Simulation summary

Compound, Symmetry, System, Method, Remark, Result
monoclinic HfO2, P21/c, Y on Hf's site next to Zr on Hf's site, PBE0, -, (+1/0) donor level above the valence band 0.60 eV; (0/-1) acceptor level above the valence band 0.84 eV
LaAgMo2O8, I-4, "Zn_Ag center, sublattice concentration 1/4", DD-RSH-CAM, "doubtful: the run may have ended in a false, metastable or unconverged electronic or spin state", calculated maximum gap around the Fermi energy 3.813 eV; calculated HOMO-LUMO energy gap ΔEHL 0.000 eV; total spin magnetic moment of the cell 0.500 Bohr magnetons; largest local spin magnetic moment μ_spin 0.353 Bohr magnetons
CaCuBi, P63/mmc, electrons in the conduction band, r2SCAN + SOC, "The undoped crystal's own electrons and holes change the coefficient by 10 μV/K or more up to 10²⁰ per cm³ at 300 K, up to 10²¹ at 600 K and up to 10²¹ at 900 K, and the second set's often at heavier doping and lower temperature too. Those values hang on the overlap, and on giving electrons and holes the same relaxation time. r2SCAN can close a real gap", thermopower at 600 K for a doping level of 1e+18 cm⁻³ -51 μV K⁻¹; thermopower at 600 K for a doping level of 1e+19 cm⁻³ -54 μV K⁻¹; thermopower at 600 K for a doping level of 1e+20 cm⁻³ -71 μV K⁻¹; thermopower at 600 K for a doping level of 1e+21 cm⁻³ -83 μV K⁻¹
CrMn2Rh, P4/mmm, -, r2SCAN meta-GGA, -, EFG tensor eigenvalue Vzz for Cr 2.08 ×10²¹ V/m²; chromium electric field gradient (EFG) asymmetry parameter 0.00; absolute value of eQV_zz/h at the chromium nucleus 7.56 MHz; Cr NQR frequency ν_NQR (highest line) 3.78 MHz; EFG tensor eigenvalue Vzz for Mn 3.76 ×10²¹ V/m²; manganese electric field gradient (EFG) asymmetry parameter 0.61
Zr(TeO3)2, P21/c, -, "r2SCAN, of the electrons alone, at long wavelengths", -, optical birefringence 0.106; optical index n 1.927
Ru5Al2, R-3m, fixed Fe5Al2 cell, HSE06 hybrid DFT, -, N(E) within ~0.2 eV of EF 0.409 states/eV per atom; spin polarisation near the Fermi level 17.10 %; largest local spin magnetic moment μ_spin 1.587 Bohr magnetons
Sr2RhZn4Ga3, P-4m2, -, r2SCAN meta-GGA, -, volume-normalized absorption cross section of a small nanosphere in water (400–700 nm) 20 μm²/μm³; volume-normalized absorption cross section of a small nanosphere in water (700–1350 nm) 5.1 μm²/μm³
ZrRuIrGa, F-43m, -, r2SCAN meta-GGA, -, 4d-projected local density of states at the Fermi level per eV per zirconium atom 0.010; 4d-projected local density of states at the Fermi level per eV per ruthenium atom 0.071; 5d-projected local density of states at the Fermi level per eV per iridium atom 0.049; 4s-projected local density of states at the Fermi level per eV per gallium atom 0.00; 4p-projected local density of states at the Fermi level per eV per gallium atom 0.005
KYb(CO3)2, C2/c, -, r2SCAN meta-GGA, -, pressure coefficient of the band gap dE_g/dP 43.7 meV/GPa; calculated slope of Eg versus the natural logarithm of volume -2.61 eV; calculated direct-gap volume deformation potential aV -2.47 eV; logarithmic volume derivative of the magnetic moment 0.04; K 59.7 GPa
2D heterostructure BiI3/GeSe, -, -, r2SCAN+rVV10, -, interface binding energy 13.7 meV Å⁻²; separation between the two sheets 3.51 Å; interface dipole -0.0454 eV
FeCd2Al3Ga3, P-62m, -, r2SCAN meta-GGA, doubtful, volume 17 Å^3/atom
TiCo2Pt, P4/mmm, under biaxial strain of -1.5% in the (001) plane, r2SCAN meta-GGA, doubtful, a-axis lattice constant 3.638 Å; c 3.845 Å; ρ_calc 11.77 g/cm³; average nearest-neighbor distance ⟨dNN⟩ 2.572 Å; min. Co–1NN distance 2.572 Å; distance from cobalt to the furthest atom in its first coordination sphere 2.647 Å
Ba3SnI2, C2/m, -, r2SCAN+rVV10, -, n(Ba 5p) per atom summed over filled states 6.0; centre of gravity of the occupied Ba 5p states with respect to the top of the valence band -14.24 eV; n(Sn 5s) per atom summed over filled states 1.7; centre of gravity of the occupied Sn 5s states with respect to the top of the valence band -5.96 eV; n(Sn 5p) per atom summed over filled states 4.5; centre of gravity of the occupied Sn 5p states with respect to the top of the valence band -0.50 eV
Ba2Ir3O10, C2/m, -, r2SCAN meta-GGA, -, C11 268 GPa; C12 93.8 GPa; C13 74.4 GPa; C22 221 GPa; C23 90.2 GPa; C33 190 GPa
Zn2In2S5, P63mc, -, r2SCAN + SOC, "The undoped crystal's own electrons and holes change the coefficient by 10 μV/K or more up to 10¹⁹ per cm³ at 600 K and up to 10¹⁹ at 900 K, and the second set's often at heavier doping and lower temperature too. Those values, of which some even have their sign reversed, hang on the gap, and on giving electrons and holes the same relaxation time. r2SCAN usually makes a gap too narrow. HSE06 gives these bands a gap of 0.85 eV", undoped conductivity σ divided by scattering time τ at 300 K 0.0012 ×10¹⁸ per Ω m s; undoped conductivity σ divided by scattering time τ at 600 K 0.11 ×10¹⁸ per Ω m s; undoped conductivity σ divided by scattering time τ at 900 K 0.60 ×10¹⁸ per Ω m s
TiSi2O6, C2, -, r2SCAN+rVV10, -, modulus of rigidity 25 GPa; Young's modulus 57 GPa
Ca3InO, Pm-3m, -, r2SCAN meta-GGA, -, calculated E_gap 0.0 eV
Y4AsSe3, I4/mmm, -, r2SCAN meta-GGA, -, bare plasma frequency ωpl 5.03 eV; rms electron group velocity at EF 7.53 ×10⁵ m/s; resistivity–mean free path product (ρλ) 15.8 ×10⁻¹⁶ Ω m²; smallest intraband plasma frequency 3.64 eV; plasma frequency along the direction where it is highest 5.59 eV; ρ0λ along the best axis 13.1 ×10⁻¹⁶ Ω m²
YBi3O4Se2, Amm2, under biaxial strain of -0.5% in the (001) plane, GGA-PBEsol, -, static dielectric constant ε0 64
Mn2Fe5Al, I4/mmm, -, DFT-LDA, -, reflectivity at 58.4 nm (TDDFT) 9.9 %; reflectivity at 30.4 nm (TDDFT) 0.48 %; absorption length at 58.4 nm (TDDFT) 8.9 nm; absorption length at 30.4 nm (TDDFT) 25.9 nm
MgV2O6 (001)/RbSmO2 (0001), -, -, r2SCAN+rVV10, -, work of separation 0.31 J m⁻²; shortest interatomic distance across the interface 2.93 Å; interface dipole 2.80 eV
Zr2Si (001)/MgF2 (100), -, -, r2SCAN+rVV10, -, shortest interatomic distance across the interface 2.24 Å; interface dipole 0.106 eV
NaBa3TaO6, R-3c, at T = 600 K, r2SCAN meta-GGA, -, phonon frequency below which 50% of the heat is carried 45 cm-1; phonon frequency below which 90% of the heat is carried 154 cm-1
Ir3Si (001)/Nb3Au (100), -, -, r2SCAN+rVV10, -, work of separation 5.60 J m⁻²; shortest interatomic distance across the interface 2.56 Å; work function of the film minus that of the substrate 0.80 eV
CaPd10P3, Fm-3m, -, r2SCAN meta-GGA, -, volume 16 Å^3/atom
Sr2Au9Al3, C2/c, -, r2SCAN meta-GGA, -, EFG tensor eigenvalue Vzz for Sr -1.70 ×10²¹ V/m²; strontium electric field gradient (EFG) asymmetry parameter 0.19; absolute value of eQV_zz/h at the strontium nucleus 12.6 MHz; Sr NQR frequency ν_NQR (highest line) 2.09 MHz
LaAg3In2, Cmmm, -, AM05, -, enthalpy of formation -0.3 eV per atom
Ba3LaInW2O12, R3m, -, r2SCAN meta-GGA, -, calculated minimum direct band gap 3.43 eV; calculated electronic band gap Eg with SOC included 3.37 eV
tetragonal Ba2YCu3O6(103) surface, P4/mmm, "O termination above O and O, from the bulk band edges", HSE06 hybrid DFT, -, surface electron affinity 3.0 eV
Sr2FeN2, C2/m, -, r2SCAN meta-GGA, -, Pugh's ductility index (B/G) 1.91; longitudinal acoustic velocity 4.66 km/s; transverse wave speed cT 2.59 km/s; average speed of sound 2.88 km/s; Debye temperature θD 326 K; κ_min 0.79 W/(m·K)
NbF4, I4/mmm, -, r2SCAN+rVV10, -, electron effective mass mn* (density of states) 4.8 m_e; effective density of states in the conduction band at 300 K 2.6e+20 cm^-3; energy separation to the next conduction band of the same spin 0.00 eV; effective mass of a hole (m*h) 5.6 m_e; DOS effective mass m*_DOS (holes) 13 m_e; effective DOS Nv (T = 300 K) 1.1e+21 cm^-3
Mg2AgSn, P21/m, -, r2SCAN meta-GGA, -, unscreened Drude plasma frequency ħω_p 5.32 eV; unscreened plasma energy (minimum over polarisation directions) 3.77 eV; lowest plasmon energy 11.73 eV; negative of the ratio of the real to the imaginary part of the permittivity at 633 nm 0.24; solar absorptance of an opaque sample 33 %; visible transmittance T_vis at a film thickness of 10 nm 18 %